Calculated properties

compound & symmetry & functional & result \\
\hline
monoclinic Sc$_3$GaAl$_4$N$_8$ & Cm & r²SCAN & volume of the unit cell 381.6 Å³; number of atoms in the cell 32; volume per atom 11.92 Å³ \\
tetragonal Cd$_2$SnSiAs$_4$ & I$\bar{4}$ & r2SCAN+rVV10 & unit cell volume (16 atoms) 411.8 Å³ \\
cubic TiGa$_7$ & Fm$\bar{3}$m & GGA-PBEsol & unit cell volume 524.9 Å³; number of formula units Z 4 \\
triclinic BaSrTiO$_4$ & P$\bar{1}$ & r²SCAN & unit cell volume 232.5 Å³; number of atoms in the cell 14 \\